DFT results

HSE06 hybrid DFT predicts that Ba3CaN2O [No. 123] has a conventional cell volume of 171.6 Å³, a number of formula units Z of 1 and a volume per atom of 24.52 Å³.